At the r2SCAN, quasi-harmonic to first order, at constant pressure, with the electrons' part, if any level, gallium orthovanadate (GaVO$_4$) [C2/m, monoclinic] shows a constant-pressure heat capacity C$_p$ at 300 K computed with the r2SCAN functional of 109.8 J/(mol K).
At the r2SCAN, quasi-harmonic to first order, at constant pressure, with the electrons' part, if any level, Fe$_3$Ni$_2$ intermetallic [R$\bar{3}$m, rhombohedral] shows a constant-pressure heat capacity C$_p$ at 300 K computed with the r2SCAN functional of 120.5 J/(mol K).